Calculated properties

According to PBEsol, rubidium niobate in P4mm, #99 has a calculated Eg^dir of 2.644 eV.

According to GW (G0W0 from r2SCAN), dipotassium peroxide in C2/m, #12 has a calculated Eg^dir of 4.663 eV.

At the LDA level, sulfur(VI) oxide in P-421c, #114 (P = 4 GPa) shows a calculated Eg^dir of 5.707 eV.

According to sX-LDA, platinous sulfide in P42/m, #84 (+1.5% shear deformation between [100] and [001]) has a calculated Eg^dir of 1.292 eV. Experimentally, unstrained PtS (tetragonal, B17, P42/mmc) has an optical gap of 0.8 eV (polycrystal).